crystal, symmetry, case, functional, remark, result
Ca3LaPd2, Pmc21, -, r2SCAN, -, imaginary part of the interband dielectric function at 0.5 eV 74; imaginary part of the interband dielectric function at 0.75 eV 48; imaginary part of the interband dielectric function at 1 eV 34; imaginary part of the interband dielectric function at 1.25 eV 26; imaginary part of the interband dielectric function at 1.5 eV 22; imaginary part of the interband dielectric function at 2 eV 8.9
Na₄ScIn₃Si₈O₂₄, C2, -, r2SCAN, -, formation enthalpy -2.8 eV/atom
La4SnSe2S, Imma, -, HSE06, -, computed E_gap 0.0 eV
ZnBeGe₂N₄, I4̄, "vacant zinc site (Va(Zn)), reservoirs: phases into which the host would decompose", r²SCAN with HSE06 band edges, -, defect formation energy E^f for a mid-gap Fermi level 4.35 eV
Ag₂ZrAl intermetallic, Fm3̄m, -, r2SCAN, -, average Ag Bader charge -1.12 e; average Zr Bader charge 1.55 e; average Al Bader charge 0.69 e
B2 MnZn, Pm3̄m, -, "r²SCAN+DMFT at 600 K with a fixed double counting, paramagnetic", -, DMFT gap in the paramagnetic phase 0.0 eV; largest DMFT instantaneous on-site magnetic moment (z component) 3.27 μB; largest screened local moment along one axis from paramagnetic DMFT 3.03 μB
Ti₃Nb₂Sn intermetallic, Cmmm, -, r2SCAN, -, elastic modulus c11 209 GPa; elastic modulus c12 82.5 GPa; elastic modulus c13 112 GPa; elastic modulus c22 219 GPa; elastic modulus c23 111 GPa; elastic modulus c33 174 GPa
RhAgCu₄ intermetallic, F4̄3m, -, LAK, -, formation enthalpy 0.1 eV/atom
Zr₇S₁₂ (zirconium sulfide), P1̄, -, r2SCAN, -, shortest Zr–S bond length 2.49 Å
Li₃BN₂, I4₁/amd, -, r²SCAN shifted to the HSE06 gap, -, static refractive index n(0) 1.91; ε_inf 3.66; refractive index at 589 nm 1.96; Δn (long-wavelength limit) 0.109; Δn at 589 nm 0.116; Abbe number 29
MnZn2Al, P4/mmm, -, r2SCAN, -, principal EFG component V_zz at the Mn site 0.57 ×10²¹ V/m²; asymmetry parameter η of the Mn EFG tensor 0.00; magnitude of e²qQ/h at the Mn site 4.55 MHz; highest ν_NQR(Mn) 1.37 MHz; principal EFG component V_zz at the Zn site 2.65 ×10²¹ V/m²; asymmetry parameter η of the Zn EFG tensor 0.35
Pb₃TiO₅ (lead titanium oxide), P2₁, -, r2SCAN, -, "r2SCAN phonon thermal conductivity in the a direction at room temperature from Boltzmann transport theory 1.13 W/mK; κ_L along b at room temperature (r2SCAN, phonon BTE) 0.88 W/mK; c-axis κ_lat at room temperature from first-principles Boltzmann transport (r²SCAN) 1.19 W/mK; phonon mean free path at 50% cumulative lattice thermal conductivity at room temperature (BTE, r2SCAN) 17.9 nm; isotopically pure average lattice thermal conductivity at room temperature (r2SCAN, BTE) 1.07 W/mK; four-phonon contribution to the total scattering rate of heat-carrying phonons at room temperature (BTE, r2SCAN) 15.2 %"
Ba3Cr2O6, R-3c, -, r²SCAN+U shifted to the HSE06 gap, -, static refractive index n(0) 2.06; ε_inf 4.25; refractive index at 589 nm 2.11; Δn (long-wavelength limit) 0.093; Δn at 589 nm 0.109; Abbe number 31
Ba2HoCu3O6, P4/mmm, -, r²SCAN+U, -, highest spin magnetic moment μ_spin in any atom-centred sphere with 4f moments left out 0.59 μB
SrMoMnP₂ (strontium molybdenum manganese phosphide), I4̄m2, -, r2SCAN, "metallic, and in good metals electrons carry most of the heat", B/G ratio 2.05; compressional wave velocity 4.97 km/s; transverse sound velocity 2.70 km/s; average sound velocity 3.02 km/s; Debye temp. 335 K; κ_min 0.80 W/mK
LiAg₂AsO₄, I4̄, -, r2SCAN, -, shortest As–O bond length 1.70 Å; shortest Li–O bond length 1.93 Å; shortest Ag–O bond length 2.35 Å